First-principles data

r2SCAN with HSE06 band edges predicts that antisite N on the Al sublattice in Ga₂AlN₃ (gallium aluminum nitride) in Imm2, no. 44 (Δμ at the growth limit of lowest defect ΔHf) has a formation energy at the VBM for charge state +2 of 5.97 eV, a formation energy at the VBM for charge state +1 of 6.95 eV, a formation energy at the VBM for charge state 0 of 9.21 eV, a formation energy at the VBM for charge state -1 of 11.57 eV and a formation energy at the VBM for charge state -2 of 15.55 eV.
r2SCAN+rVV10 with HSE06 band edges predicts that K on Ba's site in Ba(OH)I in Pnma (in the growth that favours it most) (remark: further charges may be stable) has a formation energy at the VBM for charge state +1 of 2.00 eV, a formation energy at the VBM for charge state 0 of 1.76 eV and a formation energy at the VBM for charge state -1 of 2.92 eV.
r2SCAN+rVV10 with HSE06 band edges gives a Se vacancy in ordered MoSe₁.₅S₀.₅ in P6̄m2, no. 187 (Wyckoff position 2g (0, 0, 0.31), chemical potential limit giving the lowest defect formation energy) (remark: further charges may be stable) a formation energy at the VBM for charge state 0 of 1.77 eV.
r2SCAN with HSE06 band edges predicts that an O-on-S substitution in rock-salt calcium sulfide in Fm3̄m, no. 225 (Δμ at the growth limit of lowest defect ΔHf) has a formation energy at the VBM for charge state +2 of 1.40 eV and a formation energy at the VBM for charge state 0 of 1.14 eV.